BaSrZnWO6 [F-43m] was studied in HSE06, intrinsic part, bands filled at 300 K, where its spin Hall conductivity in HSE06 equals 3 ħ/e S/cm and its spin Hall conductivity in HSE06 with the spin along its own flow equals 0 ħ/e S/cm.